Calculated properties

[r2SCAN+rVV10] C4H6N11NaO2 (space group C2/c): me* at 29° from [101] = 1.5 m_0, effective electron mass in the b direction = 4.2 m_0, me* at 15° from [10−1] = 19 m_0
[DFT (r2SCAN)] GeLiPaS4 (space group Imma): effective electron mass in the b direction = 3.2 m_0, me*[100] = 8.4 m_0
[DFT (r2SCAN)] CuGaOS (space group P2_1/c): me*[100] = 0.18 m_0, effective electron mass in the b direction = 0.19 m_0, electron effective mass perpendicular to the ab plane = 0.22 m_0
[r2SCAN+U+rVV10] FeRu2(CO)6Cl6·8H2O (space group P-1): me* (13° from [100]) = 7.8 m_0, effective electron mass at 13° to the b* axis = 22 m_0
[r2SCAN+U] BeFe2O6Pa (space group P1): me* at 4° from [01−1] = 15 m_0
[r2SCAN+rVV10] Mg3(PO4)2·8H2O (space group C2/m): effective electron mass in the b direction = 0.46 m_0, me* at 13° from [10−1] = 0.49 m_0, me* at 28° from [101] = 0.51 m_0
[DFT (r2SCAN)] BLi5Se4 (space group Pmmn): me*[100] = 0.55 m_0, effective electron mass in the b direction = 0.60 m_0, electron m* (∥ c) = 1.4 m_0
[r2SCAN+U] MoO6Sr2Y double perovskite: effective electron mass in the b direction = 0.69 m_0, me*[100] = 0.77 m_0, electron effective mass perpendicular to the ab plane = 9.6 m_0
[r2SCAN+rVV10] PaHSe2 (space group R3m): effective mass of electrons in the (001) plane = 3.2 m_0
[r2SCAN+rVV10] Rb2CdCl4 (space group I4/mmm): effective mass of electrons in the (001) plane = 0.42 m_0, electron m* (∥ c) = 0.91 m_0
[DFT (r2SCAN)] CsMoO6Ta (space group Imma): me*[100] = 1.3 m_0, electron m* (∥ c) = 5.3 m_0, effective electron mass in the b direction = 7.8 m_0
[DFT (r2SCAN)] BaO8RhS2 (space group P-1): me* (24° from [100]) = 3.3 m_0, me* at 16° from [11−1] = 8.5 m_0, me* at 23° from [1−1−1] = 38 m_0
[DFT (r2SCAN)] HfNa2O8P2 (space group P-3): effective mass of electrons in the (001) plane = 2.5 m_0, electron m* (∥ c) = 3.3 m_0
[r2SCAN+rVV10] AsGaS4 (space group P2_1/c): effective electron mass in the b direction = 0.93 m_0, me* (12° from [100]) = 1.1 m_0, electron mass 12° off the ab-plane normal = 1.3 m_0
[DFT (r2SCAN)] rhombohedral Ca3SiO5 (space group R3m): effective mass of electrons in the (001) plane = 0.53 m_0, electron m* (∥ c) = 0.56 m_0
[r2SCAN+rVV10] Cl2O2Pb4S (space group C2/m): effective electron mass in the b direction = 0.23 m_0, effective electron mass at 19° to the c direction = 0.24 m_0, mn* at 19° to the bc-plane normal = 0.56 m_0
[DFT (r2SCAN)] NpS6Sc3 (space group P2_1/m): effective electron mass in the b direction = 0.35 m_0, electron mass 5° off the ab-plane normal = 1.4 m_0, me* (5° from [100]) = 3.4 m_0
[r2SCAN+rVV10] SiS2-type BeBr2: electron m* (∥ c) = 0.49 m_0, me*[100] = 0.54 m_0, effective electron mass in the b direction = 0.63 m_0
[r2SCAN+rVV10] MgCl2·4H2O (space group Pbcn): effective electron mass in the b direction = 0.42 m_0, electron m* (∥ c) = 0.44 m_0, me*[100] = 0.48 m_0
[r2SCAN+rVV10] Ba3S13V4 (space group C2/c): effective electron mass in the b direction = 15 m_0, mn* at 16° to the bc-plane normal = 15 m_0, effective electron mass at 16° to the c direction = 22 m_0
[r2SCAN+U] Fe3O8Sr2Y (space group P4/mmm): effective mass of electrons in the (001) plane = 2.3 m_0, electron m* (∥ c) = 36 m_0
[r2SCAN+rVV10] O3SiSn (space group R-3): effective mass of electrons in the (001) plane = 0.64 m_0, electron m* (∥ c) = 4.4 m_0
[r2SCAN+U] Ca3CoO6Zn (space group C2/c): effective electron mass in the b direction = 7.2 m_0, me* (⊥ bc) = 8.7 m_0
[DFT (r2SCAN)] O7Si2YbZr (space group C2): electron mass 25° off the ab-plane normal = 2.1 m_0, effective electron mass in the b direction = 2.6 m_0, me* at 5° from [10−1] = 3.4 m_0
[DFT (r2SCAN)] ordered SrZr0.25Ti0.75O3 (space group P4/mmm): effective mass of electrons in the (001) plane = 0.47 m_0
[DFT (r2SCAN)] AgBi3Li2Se6 (space group C2/m): effective electron mass in the b direction = 0.15 m_0, me* at 24° from [101] = 0.16 m_0, me* at 17° from [10−1] = 0.80 m_0
[r2SCAN+rVV10] GeH2Sr3 (space group Cmcm): electron m* (∥ c) = 0.13 m_0, me*[100] = 0.62 m_0, effective electron mass in the b direction = 0.66 m_0
[DFT (r2SCAN)] Dy2HoNa3S6 (space group C2/m): effective electron mass in the b direction = 0.48 m_0, me*[100] = 0.48 m_0, electron effective mass perpendicular to the ab plane = 0.72 m_0
[r2SCAN+rVV10] C16H12BrN3S (space group P-1): electron mass 9° off the ab-plane normal = 1.4 m_0, me* at 14° from [110] = 8.0 m_0, me* (21° from [100]) = 20 m_0
[r2SCAN+rVV10] K2PbS4Zr (space group P2/m): effective electron mass in the b direction = 0.33 m_0, me* at 2° from [101] = 1.3 m_0, me* at 4° from [10−1] = 12 m_0
[r2SCAN+rVV10] NaHg2Cl5 (space group P1): effective electron mass at 23° to the b* axis = 0.38 m_0, me* at 15° from [110] = 0.68 m_0, me* at 15° from [1−1−1] = 0.87 m_0
[r2SCAN+U+rVV10] NH4NiPO4·6H2O (space group Pmn2_1): effective electron mass in the b direction = 48 m_0